First-principles data

a-O-In-Ga-Zn (14.3 at.% In, 14.3 at.% Ga and 14.3 at.% Zn, balance O), S substituting for O (S$_\text{O}$), arithmetic mean over sites by HSE06 hybrid DFT (remark: this method missed its lab check; a learned potential made the glass; only 2 of 6 sites gave a value) → vertical level above valence band (charge 0 to +1) 0.08 eV, vertical level below conduction band (charge 0 to +1) 2.70 eV
amorphous SiO2, Se on O's site, mean over sites by HSE06 hybrid DFT (remark: this method missed its lab check; a learned potential made the glass; HSE06 spreads holes too much in silica) → vertical level above valence band (charge +2 to +1) 3.57 eV, vertical level below conduction band (charge +2 to +1) 3.92 eV, vertical level above valence band (charge +1 to 0) 3.24 eV, vertical level below conduction band (charge +1 to 0) 4.25 eV, vertical level above valence band (charge 0 to +1) 0.84 eV, vertical level below conduction band (charge 0 to +1) 6.65 eV